First-principles data

Task: estimate the r²SCAN result for Al$_{10}$B$_{12}$Ba$_{8}$O$_{41}$ (#2).
Answer: second-order elastic constant C$_{24}$ 3.2 GPa, second-order elastic constant C$_{25}$ 5.3 GPa, second-order elastic constant C$_{26}$ 11.8 GPa, second-order elastic constant C$_{34}$ -6.2 GPa, second-order elastic constant C$_{35}$ 4.6 GPa and second-order elastic constant C$_{36}$ 0.9 GPa

Q: What does r2SCAN+rVV10 give for BaCuLaSe$_{2}$Te (#63) (remark: elastically unstable)?
A: The second-order elastic constant C$_{44}$ is -15.0 GPa, the second-order elastic constant C$_{55}$ is 24.3 GPa and the second-order elastic constant C$_{66}$ is 32.2 GPa.